DFT results

We ran r2SCAN meta-GGA on hexagonal Sc2Ir3Ga [P63/mmc] and found that its unscreened intraband plasma energy is 2.82 eV, its minimum Drude plasma frequency over polarization directions is 2.62 eV, its energy of the lowest plasmon mode is 15.84 eV, its solar-weighted absorptance of an optically thick sample is 40 %, its visible light transmittance of a 10 nm film is 24 % and its hyperbolic window width is 0.00 eV.

When hexagonal Sc3Ru3GaGe2 [P-62m] is calculated with r2SCAN meta-GGA, the unscreened intraband plasma energy is 2.82 eV, the minimum Drude plasma frequency over polarization directions is 1.30 eV, the energy of the lowest plasmon mode is 18.97 eV, the solar-weighted absorptance of an optically thick sample is 47 %, the visible light transmittance of a 10 nm film is 24 % and the hyperbolic window width is 0.15 eV.